Calculated properties

C$_7$H$_7$Br (P2$_1$); r²SCAN+rVV10; average partial charge on carbon by Bader partitioning: -0.03 e; average partial charge on hydrogen by Bader partitioning: 0.06 e; average partial charge on bromine by Bader partitioning: -0.20 e
NbRhGe (P-6m2); r²SCAN; average partial charge on niobium by Bader partitioning: 1.17 e; average partial charge on rhodium by Bader partitioning: -0.86 e; average partial charge on germanium by Bader partitioning: -0.31 e